Calculated properties

GFN1-xTB (tight binding) predicts that Ga5AlAs6 (gallium aluminum arsenide) [P3m1] has a cell volume V of 284.1 Å³ and a number of formula units Z of 1.
r2SCAN+D3(BJ) gives chromium(VI) oxide [Ama2] a cell volume V (16 atoms) of 222.8 Å³.
PBE predicts that the Sc-Mg-Pt-Sn compound ScMg5Pt6Sn3 [P31m] has a cell volume V of 292.3 Å³ and a number of formula units Z of 1.
PBEsol predicts that HgPb4SSe4 [R3m] has a cell volume V (hexagonal axes) of 1045 Å³ and a number of atoms in the cell of 30.
r2SCAN predicts that CdInGe (cadmium indium germanide) [F-43m] has a cell volume V of 300.7 Å³ and a number of atoms in the cell of 12.
PBEsol gives In2GaAl2As5 [Cm] a cell volume V (20 atoms) of 497.0 Å³.
r2SCAN predicts that LiSi2B [P42/nmc] has a cell volume V of 410.6 Å³ and a number of formula units Z of 8.
r2SCAN gives Co3PdZr2Si4 (cobalt palladium zirconium silicide) [C222] a cell volume V (Z = 2) of 277.6 Å³.
HSE06 predicts that Pt10PbGeP2 [I4/mmm] has a cell volume V (28 atoms) of 439.9 Å³.
rVV10 predicts that Ge3S5Se [R3] has a cell volume V (hexagonal axes) of 566.2 Å³ and a number of atoms in the cell of 27.
PBEsol predicts that Ge3SiC [Cm] has a cell volume V (20 atoms) of 345.6 Å³.
HSE06 predicts that the W-Pt compound W3Pt [Pm-3n] has a cell volume V (8 atoms) of 124.5 Å³.
r2SCANh predicts that Y7ScNb8O32 (yttrium scandium niobium oxide) [C2] has a cell volume V (Z = 2) of 1157 Å³.
r2SCAN predicts that the Co-Ni-Cu compound Co3NiCu8 [P3m1] has a cell volume V (12 atoms) of 134.9 Å³ and a volume per atom of 11.24 Å³.
r2SCAN+rVV10 gives SrSnF4 [P4/nmm] a cell volume V of 183.8 Å³ and a number of formula units Z of 2.
SCAN+rVV10 predicts that Sr2Pd3Ge (strontium palladium germanide) [R-3m] has a cell volume V (hexagonal axes) of 357.2 Å³ and a number of formula units Z of 3.
r2SCAN predicts that Cu3Re4O12 [Im-3] has a cell volume V (Z = 2) of 405.8 Å³.
r2SCAN gives BaSc(BO3)2 [R-3] a cell volume V (hexagonal axes) of 393.0 Å³ and a number of atoms in the cell of 30.
PBEsol predicts that the Au-Sn-Bi compound Au2SnBi [Cm] has a cell volume V of 762.4 Å³ and a number of atoms in the cell of 32.
SCAN predicts that NaSb [P21/c] has a cell volume V (16 atoms) of 468.5 Å³.
r2SCAN gives Ca3Cu2O4Cl2 [I4/mmm] a cell volume V (22 atoms) of 317.2 Å³.
PBEsol predicts that NbAl [P63/mmc] has a cell volume V of 67.84 Å³, a number of atoms in the cell of 4 and a volume per atom of 16.96 Å³.
WC predicts that zinc-blende cadmium telluride [F-43m] has a cell volume V (8 atoms) of 271.1 Å³ and a volume per atom of 33.88 Å³.
HSE06 predicts that PtPd2Au [P4/mmm] has a cell volume V of 62.30 Å³, a number of atoms in the cell of 4 and a volume per atom of 15.58 Å³.
HSE06 gives IrTaO4 (iridium tantalum oxide) [P21/c] a cell volume V of 135.6 Å³ and a number of formula units Z of 2.
r2SCAN predicts that Sr2CdF6 (strontium cadmium fluoride) [P-62m] has a cell volume V of 121.2 Å³ and a number of formula units Z of 1.
SevenNet-0 (machine-learned potential) predicts that Ag4CuGaAs (silver copper gallium arsenide) [P4/mmm] (remark: doubtful: it relaxed to a cell whose proportions differ from the given one's by over 8%) has a cell volume V (Z = 1) of 128.0 Å³.
PBE predicts that the Ta-W compound TaW [R-3m] has a cell volume V (hexagonal axes) of 408.4 Å³ and a number of formula units Z of 12.
PBEsol predicts that calcium magnesium silicide [P63/mmc] has a cell volume V of 132.2 Å³ and a number of formula units Z of 2.
HSE06 predicts that the Pd-In-Al compound Pd2InAl [P4/mmm] has a cell volume V of 63.43 Å³, a number of formula units Z of 1 and a volume per atom of 15.86 Å³.
r2SCAN gives Zr3AlSe [Cmcm] a cell volume V (Z = 4) of 430.3 Å³ and a volume per atom of 21.51 Å³.
HSE06 gives Cs2CaCdI6 (cesium calcium cadmium iodide) [P-3m1] a cell volume V of 463.9 Å³, a number of atoms in the cell of 10 and a volume per atom of 46.39 Å³.